| formula | symmetry | theory | remark | result |
|---|---|---|---|---|
| YNaSe2 | R-3m | PET-OMAD-S (machine-learned potential) | - | unit cell volume (hexagonal axes, 12 atoms) 299.5 Å³ |
| Zr2LaKO6 | I-42m | DFT (r2SCAN) | - | unit cell volume (Z = 2) 277.9 Å³ |
| Ru2CoNi | Pmmm | DFT (r2SCAN) | doubtful | unit cell volume 48.59 Å³; number of formula units Z 1 |
| CrB-type TaB | - | MACE-MPA-0 (machine-learned potential) | - | unit cell volume 90.75 Å³; number of atoms in the cell 8; volume per atom 11.34 Å³ |
| ScGa3O6 | Cm | DFT (PBEsol) | - | unit cell volume (20 atoms) 211.8 Å³ |
| B2 RuV | Pm-3m | DFT (r2SCAN) | - | unit cell volume (Z = 1) 26.74 Å³ |
| In4ZnMg2Sr | R-3m | DFT (r2SCAN) | - | unit cell volume (hexagonal axes) 613.0 Å³; number of formula units Z 3 |
| Cd6Bi2O9 | P2 | DFT (r2SCAN) | - | unit cell volume 254.5 Å³; number of formula units Z 1; volume per atom 14.97 Å³ |
| PdNiGe2 | Pmn21 | DFT (PBE) | - | unit cell volume 124.0 Å³; number of formula units Z 2 |
| PtNaPS4 | I4/mcm | HSE12 | - | unit cell volume (28 atoms) 679.3 Å³ |
| InAlCu4Sc6 | I4/mmm | HISS | - | unit cell volume 445.7 Å³; number of atoms in the cell 24 |
| ScCu3Cl6 | R-3 | DFT (r2SCAN) | - | unit cell volume (hexagonal axes, 30 atoms) 695.7 Å³; volume per atom 23.19 Å³ |